compound; symmetry; functional; energy separation between the spin-up and spin-down valence band maxima [eV]; width of the fully spin-polarized energy window above the CBM [eV]
triclinic Rb2CdPu3O12; P-1; r2SCAN+U; 0.45; 0.15
monoclinic VO2; C2/m; r2SCAN+U; 1.94; 0.72
monoclinic KMgCrSe3; P21/m; r2SCAN+rVV10; 0.22; 1.13
monoclinic BaDyFe4O7; P21; r2SCAN+U; 0.08; 0.17
tetragonal Cs2CuI2Br4; I4/mmm; r2SCAN+rVV10; 0.36; 0.02
monoclinic Ce2O(CN2)2; C2/c; DFT (r2SCAN); 2.31; 0.55
triclinic Rb5Ti2F12; P1; r2SCAN+U; 4.47; 0.00
TlSrMoF6; P-31c; r2SCAN+U; 1.51; 0.08
PtSc7Br12; R-3; r2SCAN+rVV10; 0.32; 0.09
triclinic FeP4O12; P-1; r2SCAN+U; 0.15; 1.81
Rb3Y2CrSe6; C2/m; r2SCAN+rVV10; 0.05; 0.55
orthorhombic CrWO4; Cmmm; r2SCAN+U; 1.53; 1.07
triclinic CsVPS5; P-1; r2SCAN+rVV10; 0.88; 0.76
cubic InVF6; Fm-3m; r2SCAN+U; 3.27; 1.25
cubic CuCr4VSe8; F-43m; DFT (r2SCAN); 0.34; 0.95
quadruple perovskite CaCu3Mn4O12; Im-3; r2SCAN+U; 0.45; 1.38